First-principles data

## GaInN$_3$Y (space group P3m1, no. 156)
MACE-MPA-0 (machine-learned potential) results
unit cell volume (Z = 1): 75.00 Å³